Computed values

MgHg2Se3 (Cmc21) | DFT-r2SCAN | unit cell volume: 681.8 Å³ | number of atoms in the cell: 24
chalcopyrite MgSiP2 (I-42d, tetragonal) | DFT-r2SCAN | unit cell volume: 333.8 Å³ | number of atoms in the cell: 16
intermetallic YScAg4 (P4/mmm, tetragonal) | PET-OMAD-S (machine-learned potential) | unit cell volume (6 atoms): 115.3 Å³
CdY3C (Pm-3m) | DFT-PBEsol | unit cell volume (Z = 1): 115.5 Å³
C12H12Cl4N2Ni (P-1) | PET-OMat-S+D3(BJ) (machine-learned potential) | unit cell volume (31 atoms): 347.0 Å³ | volume per atom: 11.19 Å³
Mg2ZnSb2 (Ibam) | DFT-PBEsol | unit cell volume: 466.8 Å³ | number of atoms in the cell: 20
ordered Hg0.25Zn0.75S0.75Se0.25 (R3m, rhombohedral) | PET-MAD-S 1.6+D3(BJ) (machine-learned potential) | unit cell volume (hexagonal axes, 24 atoms): 516.2 Å³
Cs3Rb3Au2N12 (C2/m, monoclinic) | r²SCAN+rVV10 | unit cell volume: 880.0 Å³ | number of formula units Z: 2 | volume per atom: 22.00 Å³